DFT results

Zn$_{6}$Au$_{5}$Pt [#71] / DFT (r2SCAN) / colour CIELAB (L*) 85 / colour CIELAB (a*) 10 / colour CIELAB (b*) 10 / colour CIELAB (C*) 14